First-principles data

According to optB88-vdW, Cd4Zn2SeTe5 [P1] has a theoretical widest DOS gap near the Fermi level E_F of 0.299 eV and a theoretical energy separation between the highest filled and lowest empty states of 0.299 eV.
According to r2SCAN, monoclinic Y2GeO5 [P21/c] has a formation energy per atom of -3.18 eV/atom.
According to r2SCAN+rVV10, Pnma YScO3(100) on Pnma CaTiO3(001) has a separation work of 2.81 J/m2, a minimum distance across the interface d_min of 1.96 Å and an interfacial dipole energy of -0.000152 eV.
According to r2SCAN with HSE06 band edges, MoTc on amorphous HfO2 (remark: a learned potential made the glass; doubtful) has a p-type barrier height of 3.88 eV.
According to optB88-vdW+SOC, trigonal potassium ruthenium fluoride (K2RuF6) [P-3m1] has an electronic density of states near the Fermi level (within about 0.2 eV) of 0.762 states/eV per atom, a maximum local spin moment of 1.503 μB and a largest absolute orbital contribution to an atom's magnetic moment of 0.252 μB.
According to r2SCAN, monoclinic ZnAl2Se2S2 [C2] has an average second-order on-site IFC of Zn atoms of 99 N/m, an average second-order on-site IFC of Al atoms of 192 N/m, an average second-order on-site IFC of Se atoms of 146 N/m and an average second-order on-site IFC of S atoms of 152 N/m.
According to r2SCANh, of the electrons alone, at long wavelengths, trigonal lithium titanium oxide (Li2Ti4O9) [P-3c1] has a n_max − n_min of 0.115 and a real part of the refractive index of 2.242.
According to r2SCAN, orthorhombic Hf-Ti-V-Mn compound HfTi2V6Mn3 [Immm] (-3.6% biaxial strain in the (001) plane, other dimensions held) has an average distance from each atom to its closest neighbor of 2.452 Å, a shortest Ti–neighbor distance in the first coordination shell of 2.493 Å and a longest Ti bond length in the first coordination shell of 2.997 Å.
According to PBEsol, the (101) surface of tetragonal Y-Sc-Cu compound Y2ScCu3 [P4/mmm] (6.4 Å film) has an electronic density of states near the Fermi level (within about 0.2 eV) of 1.132 states/eV per atom.
According to r2SCAN, orthorhombic V-Mo-Mn compound V5Mo6Mn [Immm] has a ħω_p of 6.25 eV, a v_F,rms of 6.18 ×10⁵ m/s, an interconnect figure of merit ρλ of 8.36 ×10⁻¹⁶ Ω m², a minimum plasma frequency of 5.85 eV, a Drude plasma energy (maximum over directions) of 6.62 eV and a ρλ along the most favorable axis of 7.63 ×10⁻¹⁶ Ω m².
At the r2SCAN level, V2MoB4 [Immm] shows an interband contribution to ε_2 at 0.5 eV of 81, an interband contribution to ε_2 at 0.75 eV of 54, an interband contribution to ε_2 at 1 eV of 36, an interband contribution to ε_2 at 1.25 eV of 31, an interband contribution to ε_2 at 1.5 eV of 27 and an interband contribution to ε_2 at 2 eV of 19.
According to HSE06, L12 PtPd3 (-2% biaxial strain in the (001) plane) has an electronic density of states near the Fermi level (within about 0.2 eV) of 1.288 states/eV per atom, an E_strained − E_unstrained of 2.603 meV/atom and a mean biaxial stress (tension positive) of -1.609 GPa.
At the HSE06 level, Ca2CdZnS4 [I-42m] shows a theoretical energy gap of 3.14 eV.
At the r2SCAN level, V8CrMn2 [C2/m] shows a ħω_p of 4.30 eV, a v_F,rms of 2.95 ×10⁵ m/s, an interconnect figure of merit ρλ of 8.45 ×10⁻¹⁶ Ω m², a minimum plasma frequency of 3.20 eV, a Drude plasma energy (maximum over directions) of 5.41 eV and a ρλ along the most favorable axis of 5.51 ×10⁻¹⁶ Ω m².
At the r2SCAN level, the (105) surface of tetragonal La2GeS [I41/amd] shows an electron work function of 2.99 eV.
According to SevenNet-l3i5 (machine-learned potential), orthorhombic Sr6SiGeO2 [Imm2] (at 2 GPa) has a V/N of 25.0 A^3/atom.